At the r²SCAN level, a dilute solid solution of lead in alpha-molybdenum digermanide shows a solution energy of Pb on the Ge site of 1.59 eV, a Ge-site substitutional solution enthalpy of Pb at solute saturation of 1.59 eV and a relaxation volume of Pb on the Ge site of 9.8 Å3.